zincblende zinc(II) selenide, substitutional Pb on the Zn site (Pb_{Zn}), 6.25% Pb / HSE06 / calculated widest gap in the density of states around EF 1.620 eV / calculated HOMO-LUMO gap 1.620 eV; vs expt.: undoped ZnSe (zincblende, F-43m): band gap 2.7 eV (298 K)
KLi5F6 (space group C2/m) / PBEsol / enthalpy of formation -2.8 eV/atom
CeOsGeH2 (space group Cmcm) / HSE06 / maximum absolute local magnetic moment on Ce (atomic-sphere integration) 0.91 μ_B
AgHgPO4 (space group Fdd2) / HSE06 / calculated bandgap energy 1.9 eV
Cs3Hg2Br5Cl2 (space group I4/mmm) / r2SCAN+rVV10 / calculated lowest direct bandgap 1.24 eV / calculated band gap in the presence of spin-orbit coupling 0.17 eV
Rb2EuP2O7 (space group C2/c) / r2SCAN / net magnetization 0.6 Bohr magnetons per atom
V3Cr8Al (space group P3m1) / r2SCAN / principal EFG component Vzz at the Al site 0.17 ×10²¹ V/m² / Al quadrupolar asymmetry parameter ηQ 0.00 / Al NQCC (absolute value) 0.605 MHz / highest Al NQR frequency 0.181 MHz
2H-tin(IV) sulfide, substitutional Fe on the Sn site (Fe_{Sn}), in the growth that favours it most / r2SCAN+rVV10 with HSE06 band edges (remark: further charges may be stable) / formation energy at the VBM for charge state +4 -0.20 eV / formation energy at the VBM for charge state +3 0.25 eV / formation energy at the VBM for charge state +2 0.46 eV / formation energy at the VBM for charge state +1 0.67 eV / formation energy at the VBM for charge state 0 1.22 eV / formation energy at the VBM for charge state -1 2.57 eV